[rev-vdW-DF2] Ge3Si6C5 in R3m: unit-cell volume (hexagonal axes, Z = 3) = 549.4 Å³
[HSEsol] monoclinic SrO2 (strontium dioxide) in #15: unit cell volume (12 atoms) = 170.2 Å³
[DFT-PBEsol] trigonal NiCuAl3 in #156: unit cell volume = 69.81 Å³, number of formula units Z = 1
[PBEsol+SOC] orthorhombic BiNbO4 (bismuth orthoniobate) in #65: unit cell volume = 168.5 Å³, number of atoms in the cell = 12